compound & space group & case & theory & relative energy vs. the P3m1 polymorph [meV per atom] \\
\hline
wurtzite ZnS & P63mc & started as wurtzite & optPBE-vdW & 4.02 \\